compound, space group, method, result
MgHfN2, No. 166, GGA-PBEsol, unit cell volume (hexagonal axes) 133.8 Å³; number of atoms in the cell 12; volume per atom 11.15 Å³
Na4CuMn5O10, No. 2, r²SCAN, unit cell volume 212.0 Å³; number of atoms in the cell 20
BiI, No. 194, PBE+D3(BJ), unit cell volume 184.1 Å³; number of atoms in the cell 4
VTaNbC3, I4mm, GGA-PBEsol, unit cell volume (12 atoms) 124.5 Å³
ordered Sr0.8Ca0.2Au, No. 123, r²SCAN, unit cell volume (10 atoms) 267.5 Å³; volume per atom 26.75 Å³
Ag5CuAu2, No. 25, GGA-PBEsol, unit cell volume 128.8 Å³; number of formula units Z 1
Zr3Cu2Zn9, No. 71, r²SCAN, unit cell volume (Z = 2) 430.9 Å³
TaMoSiC3, P3m1, HSE, unit cell volume 73.52 Å³; number of formula units Z 1; volume per atom 12.25 Å³
Nb2Pb15S3, No. 187, r2SCAN+rVV10, unit cell volume (20 atoms) 539.6 Å³
AuInO2, No. 194, r²SCAN, unit cell volume (8 atoms) 118.0 Å³; volume per atom 14.75 Å³
AgCu2Sn, No. 38, PET-OMat-S (machine-learned potential), unit cell volume (Z = 4) 260.3 Å³; volume per atom 16.27 Å³
cotunnite-type SnCl2, Pnma, r2SCAN+rVV10, unit cell volume (12 atoms) 314.3 Å³
HgZnSn2Sb4, I-4, GGA-PBEsol, unit cell volume (16 atoms) 521.8 Å³; volume per atom 32.61 Å³
Sc2Al3, No. 83, rSCAN, unit cell volume 186.6 Å³; number of formula units Z 2
PrGeSi, No. 74, r²SCAN, unit cell volume 267.5 Å³; number of formula units Z 4
Ta3CrRu4, Im-3m, PET-OMat-S (machine-learned potential), unit cell volume 247.2 Å³; number of atoms in the cell 16